Calculated properties

r2SCAN+D4 predicts that AuCl (Ibam) has a volume of the unit cell (16 atoms) of 403.0 Å³.

r2SCAN meta-GGA gives O7S3Si2Tm4 (I41/amd) a conventional cell volume of 1780 Å³ and a number of atoms in the cell of 128.

DFT (PBEsol) predicts that HgTe (P42/mnm) has a cell volume of 292.4 Å³ and a number of atoms in the cell of 8.

DFT (PBEsol) predicts that Cu2HgZrS2Te2 (C2) has a unit cell volume (Z = 2) of 393.3 Å³.

DFT (PBE) predicts that hcp Al (P63/mmc) has a cell volume (2 atoms) of 33.33 Å³.

SevenNet-l3i5 (machine-learned potential) predicts that Li4OS3Sn (Cmc21) has a cell volume of 638.4 Å³ and a number of formula units Z of 4.

DFT (PBEsol) gives RuSi2Ti (Pmn21) a unit cell volume of 109.0 Å³ and a number of atoms in the cell of 8.

DFT (PBE) gives CuO3Ta (Cmcm) a conventional cell volume (Z = 4) of 333.2 Å³.